{"compound": "BaIrO6Pt", "space_group": "P312", "method": "hybrid DFT (HSE06)", "calculated band gap [eV]": 1.00}
{"compound": "Nb3Te", "space_group": "Pm-3n", "method": "DFT (r2SCAN)", "electron phonon coupling lambda": 0.62, "three lowest branches share of lambda [%]": 17, "superconducting temperature [K]": 3.7, "superconducting temperature anisotropic [K]": 3.9, "superconducting temperature by McMillan's formula [K]": 4.0, "superconducting temperature by Allen and Dynes formula [K]": 4.1, "expt.": "superconducting temperature 2.5 K (A15)"}
{"compound": "AuCaMgSi2", "space_group": "I-4m2", "method": "DFT (r2SCAN)", "volume [Å³/atom]": 19.3}
{"compound": "Si(110) with a LaCrO3(001) overlayer", "method": "r2SCAN+rVV10 with HSE06 band edges", "valence offset (film less substrate) [eV]": -2.31, "conduction offset (film less substrate) [eV]": 0.983}